Crystal & Symmetry & Functional & Position of the strongest infrared absorption line [cm^-1] & IR intensity of the strongest mode [km/mol per formula unit] & ΣI_IR/V (all modes) [km/mol per Å³] & Strength of the most intense infrared absorption line normalised to the summed strength of all lines [%] & Highest Γ-point phonon frequency without LO–TO splitting [cm^-1] \\
\hline
CrLu$_2$SbO$_7$ & No. 15 & r2SCAN+U & 388 & 760 & 65.48 & 9 & 806 \\